Simulation summary

- orthorhombic BaLaSiO3N [P2_12_12_1]: an estimate of Ce³⁺'s light (r2SCAN+U ΔSCF and a learned potential's force constants, scaled to measurement) estimated Ce³⁺ 5d→4f emission energy 2.64 eV
- C10H18BrNO4S [P21]: r2SCAN+rVV10 energy above hull (E_hull) 155 meV atom⁻¹, atomisation energy per atom 4.37 eV atom⁻¹, volumetric mass density 1.75 g cm⁻³
- monoclinic MnPtSbO6 [Pc]: r2SCAN+U and HSE06 (remark: signs depend on the cell's orientation) d11 -0.9 pC/N, d12 -0.3 pC/N, d13 0.8 pC/N, d15 0.8 pC/N, d24 0.9 pC/N, d26 0.4 pC/N
- B2 HfRh, (111) facet, top layer Rh, then Hf: r2SCAN meta-GGA work function Φ 4.27 eV
- hexagonal Zr3Ta2N4 [P6_3/mmc], (10-10) facet: r2SCAN meta-GGA surface energy γ 2.39 J m-2
- Sr4Ru2O9 [P321]: r2SCAN meta-GGA volume 14.5 Å³ per atom
- cubic SnV2O7 [Pa-3]: HSE06 hybrid DFT calculated minimum direct band gap 4.41 eV, volumetric mass density 3.29 g cm⁻³, energy relative to competing phases -36 meV atom⁻¹
- tetragonal BaGa2Al2 [I4/mmm]: r2SCAN meta-GGA magnitude of the Ga quadrupole coupling constant 5.86 MHz, max. NQR freq. (Ga) 2.93 MHz, V_zz(Al) -1.80 ×10²¹ V/m², aluminum electric field gradient (EFG) asymmetry parameter 0.00, magnitude of the Al quadrupole coupling constant 6.39 MHz, max. NQR freq. (Al) 1.92 MHz
- monoclinic Rb2Mg2O3 [P2_1/c]: HSE06 hybrid DFT calculated bandgap 4.52 eV
- tetragonal Fe5Ga3Ge2 [P4/mmm], double counting: fixed, bands: r2scan, kelvin: 600: r2SCAN+DMFT at 600 K with a fixed double counting magnetic-ion character at the poorer band edge in DMFT, set to 0 if gapless or if a wide band determines the gap 0.00 %, average long-lived magnetic moment of the Fe atoms from DMFT 1.82 μB
- amorphous Zr50Ti42La8 oxide: r2SCAN meta-GGA (remark: a learned potential made the glass) ε_s 26.1
- trigonal BiI3 [P-31m], Zr dopant on a Bi site, host decomposition products as atomic reservoirs: r2SCAN+rVV10 with HSE06 band edges E_f(q = +1, E_F = E_VBM) -1.48 eV, E_f(q = 0, E_F = E_VBM) 0.45 eV, E_f(q = -1, E_F = E_VBM) 3.09 eV, E_f(q = -2, E_F = E_VBM) 5.85 eV, E_f(q = -3, E_F = E_VBM) 8.40 eV
- rhombohedral RuPt [R-3m], (11-20) facet, 8.1-Å-thick slab: r2SCAN meta-GGA mean distance to the closest neighbouring atom 2.605 angstrom, separation of the film's two opposite outermost atomic planes 6.778 angstrom, closest atom–atom distance 2.558 angstrom
- hexagonal Y3NiIn2Ga3 [P-62m]: r2SCAN meta-GGA density of states N(E) averaged over approximately E_F ± 0.2 eV 0.370 states/eV per atom
- monoclinic Cs3Al2Sb3 [P2_1/m], Cs vacancy, atomic position 2e: 0.35, 0.25, 0.94: r2SCAN+rVV10 with HSE06 band edges (-/0) defect level above the top of the valence band 0.09 eV, (-/0) defect level below the bottom of the conduction band 1.17 eV
- monoclinic Rb2TlMoCl6 [P2_1/m]: r2SCAN+U+rVV10 energy above hull (E_hull) 15 meV atom⁻¹, volumetric mass density 3.73 g cm⁻³, formation energy per atom including spin-orbit coupling -1.660 eV atom⁻¹
- Bi2S2BrCl [Pmm2]: r2SCAN+rVV10 d_NN(Bi–Cl) 2.77 angstrom, d_NN(Bi–S) 2.79 angstrom, d_NN(Bi–Br) 2.90 angstrom
- orthorhombic Mg2MnSe3 [Imm2], 120° spin spiral: DFT-LDA net spin moment 0.00 μB/atom
- orthorhombic Na2PO3F [P2_12_12_1]: HSE06 hybrid DFT calculated bandgap 6.56 eV
- orthorhombic InAlN2 [Pna2_1], Tm dopant on an In site: r2SCAN with HSE06 band edges (remark: 4f levels left out) (0/+) defect level above the top of the valence band 0.08 eV, (0/+) defect level below the bottom of the conduction band 2.70 eV
- CsMnBr3 [P63/mmc]: optB86b-vdW length of lattice vector a 7.559 angstrom, c-axis lattice parameter 6.354 angstrom [observed: a = 7.609 Å (CsNiCl3 type)]
- monoclinic Sc6As3PS2 [C2/m], neutral Sc self-interstitial, 36-atom supercell: HSE12 density of states N(E) averaged over approximately E_F ± 0.4 eV 0.301 states/eV per atom
- orthorhombic MnCoRhSn [Pmmm]: r2SCAN meta-GGA (remark: doubtful: it relaxed to a cell whose proportions differ from the given one's by over 8%) min. optical phonon freq. at Γ (imag. as negative) 106.8 cm⁻¹
- orthorhombic CuInZrSe3 [Cmcm]: r2SCAN meta-GGA mean longitudinal optical phonon energy 19 meV